First-principles data

## Rb3Th2NpN6 (space group C2/m)
r²SCAN shifted to the HSE06 gap results
calculated onset above band gap: 0.44 eV
onset of direct absorption at 10 per μm: 2.91 eV
direct absorption at 589 nm: 0.00 per μm
efficiency of an ideal solar cell 0.5 μm thick by direct absorption: 10.8 %